Zn₂Hg₂SeTe₃ [P3m1]; PET-MAD-S 1.6 (machine-learned potential); average volume per atom 30.5 Å³ per atom
CaY5Zn6 [Cmmm]; DFT-r2SCAN; imaginary part of the interband dielectric function at 3 eV 13; imaginary part of the interband dielectric function at 5 eV 4.6